First-principles data

Within DFT-LDA, GaAl3Sb4 (space group P-4m2) is found to have a calculated Eg of 0.83 eV.

Within PBE0@PBE, tetragonal BaO2 (space group I4/mmm) (+2.4% biaxial strain in the (001) plane, other dimensions held) is found to have a calculated Eg of 4.59 eV.

Within DFT (PBE), Ba2TiTaO6 (space group P4/mmm) (under biaxial strain of -1.5% in the (001) plane) is found to have a calculated Eg of 0.00 eV.

Within PBE0@PBE, SnO2 (space group P6_3mc) (+4.5% (0001) biaxial strain, out-of-plane dimension fixed) is found to have a calculated Eg of 2.99 eV. As measured, SnO2 (P42/mnm) has a band gap of 3.6 eV (n-type).